Simulation summary

CsCl-type HgMn was studied in PET-OMat-S (machine-learned potential), where its unit cell volume (Z = 1) equals 36.97 Å³. Hg3W7As2S12 (space group P-6) was studied in hybrid DFT (HSE06), where its unit cell volume equals 845.3 Å³, its number of formula units Z equals 1 and its volume per atom equals 35.22 Å³. Within DFT (PBEsol), Zr3Pt (space group Pm-3n) is found to have a unit cell volume (Z = 2) of 156.2 Å³ and a volume per atom of 19.52 Å³. Within optB86b-vdW, Ge₃Si (space group #160) is found to have a unit cell volume (hexagonal axes) of 268.6 Å³ and a number of atoms in the cell of 12. zinc-blende mercury telluride was studied in rSCAN, where its unit cell volume equals 285.6 Å³ and its number of atoms in the cell equals 8. Within DFT (r2SCAN), hafnium monoboride (HfB) (space group #141) is found to have a unit cell volume of 206.7 Å³ and a number of atoms in the cell of 16. Within DFT (r2SCAN), Mg₅S₅SeSr (space group #1) is found to have a unit cell volume of 236.3 Å³ and a number of formula units Z of 1. WS3 (space group Pm-3m) was studied in DFT (PBE), where its unit cell volume (4 atoms) equals 102.1 Å³. Within SevenNet-l3i5+D3(BJ) (machine-learned potential), gadolinium fluorosulfide (GdSF) (space group #129) is found to have a unit cell volume of 99.62 Å³ and a number of formula units Z of 2. Within DFT (PBE), B₄LaRu₄ (space group #86) is found to have a unit cell volume of 230.4 Å³ and a number of formula units Z of 2. InO₄W (space group #2) was studied in DFT (r2SCAN), where its unit cell volume (Z = 2) equals 143.2 Å³. Pd4CuAg (space group P-1) was studied in EAM (force field), where its unit cell volume equals 87.86 Å³ and its number of formula units Z equals 1.